Calculated properties

crystal  symmetry  system  theory  result
Zr4W4Al3Ga  Amm2  -  DFT-PBEsol  lowest zone-center optical phonon frequency (negative if imaginary) -34.36 cm⁻¹
V2CTe  P63/mmc  -  hybrid DFT (HSE06)  lowest zone-center optical phonon frequency (negative if imaginary) 65.82 cm⁻¹
BaCaBiBr  R-3m  -  PET-OMat-S (machine-learned potential)  lowest zone-center optical phonon frequency (negative if imaginary) 36.77 cm⁻¹; κl,avg (300 K) 1.007 W m⁻¹ K⁻¹; phonon thermal conductivity κph in the plane normal to c at 300 K 1.005 W m⁻¹ K⁻¹; lattice contribution to the c-axis thermal conductivity at 300 K 1.010 W m⁻¹ K⁻¹; average lattice thermal conductivity of the isotopically pure crystal at 300 K 1.009 W m⁻¹ K⁻¹
Mg3HgZn3S7  R3m  -  PET-OMat-S (machine-learned potential)  lowest zone-center optical phonon frequency (negative if imaginary) 22.32 cm⁻¹
ordered ZnS0.6Te0.4  R3m  -  Stillinger-Weber (force field)  lowest zone-center optical phonon frequency (negative if imaginary) 43.90 cm⁻¹
Sc4Pt3In  R-3m  -  DFT-PBEsol  lowest zone-center optical phonon frequency (negative if imaginary) -34.72 cm⁻¹
In4AlAs3Sb2  Imm2  -  DFT-PBEsol  lowest zone-center optical phonon frequency (negative if imaginary) 32.79 cm⁻¹
FrLi3S2  P-3m1  -  PET-MAD-S 1.6 (machine-learned potential)  lowest zone-center optical phonon frequency (negative if imaginary) -28.03 cm⁻¹
ZrTe2  R-3m  -1% biaxial strain in the (0001) plane  BEEF-vdW  lowest zone-center optical phonon frequency (negative if imaginary) 93.94 cm⁻¹
Co4PtCu  P-6  -  PET-OMat-S (machine-learned potential)  lowest zone-center optical phonon frequency (negative if imaginary) 131.2 cm⁻¹
Pd5AgSe  P4/mmm  -  HISS  lowest zone-center optical phonon frequency (negative if imaginary) 81.48 cm⁻¹
TiTaAgAl5  P4/mmm  -  DFT-PBEsol  lowest zone-center optical phonon frequency (negative if imaginary) 51.13 cm⁻¹